First-principles data

Crystal & Functional & Band gap by QSGW with the vertex [eV] & Least direct gap by QSGW with the vertex [eV] & experimental value \\
\hline
zincblende BAs & QSGW with the vertex & 2.13 & 4.37 & band gap 1.81 eV (cubic), smallest direct gap 4.12 eV (298 K, ellipsometry) \\